First-principles data

## cubic NaSr4B3N6 [Im-3m]
r2SCAN+U, at the ground state's structure results
estimated E_C − E_5d(Ce³⁺): -0.03 eV

## cubic GdHO [F-43m]
PBEsol, at the ground state's structure results
estimated E_C − E_5d(Ce³⁺): 0.52 eV